| Crystal | Symmetry | Functional | Result |
|---|---|---|---|
| GaAl2In9Te3Se9 | P31m | MACE-MPA-0+D3(BJ) (machine-learned potential) | volume of the conventional unit cell 728.1 Å³; number of atoms in the cell 24 |
| Th2O3Te | P4/nmm | r²SCAN+rVV10 | conventional cell volume 226.9 Å³; number of atoms in the cell 12; volume per atom 18.91 Å³ |
| SnPdSe4 | P2/m | r²SCAN+D3(BJ) | volume of the conventional unit cell 138.0 Å³; number of atoms in the cell 6 |
| Ag3NiMg2 | R-3m | TM | unit cell volume (hexagonal axes) 311.5 Å³; number of formula units Z 3; volume per atom 17.30 Å³ |
| Al3B3N4P2 | P3m1 | rev-vdW-DF2 | unit cell volume (Z = 1) 159.7 Å³ |
| Ta3O2 | Aem2 | r²SCANh | unit cell volume (Z = 8) 566.4 Å³ |
| SnSi3Ge4 | R3m | PET-OMAD-S (machine-learned potential) | volume of the conventional unit cell (hexagonal axes) 549.4 Å³; number of formula units Z 3; volume per atom 22.89 Å³ |
| Ba8IrPt2 | C2/m | r2SCAN | unit-cell volume 1037 Å³; number of atoms in the cell 22 |
| NbLi2SbO6 | R3 | PET-OMat-S (machine-learned potential) | cell volume (hexagonal axes, 30 atoms) 352.0 Å³; volume per atom 11.73 Å³ |
| AgCu3Si2Se6 | P1 | r2SCAN | unit-cell volume (12 atoms) 260.1 Å³ |
| fluorite-type SnO2 | - | HSE06 | conventional cell volume (Z = 4) 129.1 Å³ |
| Ca4SbSe2Cl | I4/mmm | SCAN+rVV10 | cell volume 437.9 Å³; number of formula units Z 2 |